Calculated properties

formula, symmetry, functional, result
W2Be3Si, P63/mmc, DFT-r2SCAN, unit cell volume (12 atoms) 130.7 Å³; volume per atom 10.89 Å³
LiInCu₄, "F-43m, No. 216", DFT-r2SCAN, volume of the unit cell (Z = 4) 332.5 Å³
In₂Al₂N₃P, "R3m, No. 160", DFT-r2SCAN, "conventional cell volume (hexagonal axes, Z = 3) 357.0 Å³"
NbCo2Al, P4/mmm, AM05, unit cell volume 49.49 Å³; number of formula units Z 1; volume per atom 12.37 Å³
Ca₃Zn₂P₄, "C2/m, No. 12", DFT-HSE06, unit cell volume 368.7 Å³; number of formula units Z 2
Ca₄Pt, "Pm-3m, No. 221", DFT (LDA), unit-cell volume (Z = 1) 167.4 Å³
Y₂AlIr₃, "R-3m, No. 166", MACE-MPA-0 (machine-learned potential), unit cell volume (hexagonal axes) 329.1 Å³; number of atoms in the cell 18; volume per atom 18.28 Å³
NbMoO₅, "I4mm, No. 107", revPBE, cell volume V 263.3 Å³; number of formula units Z 2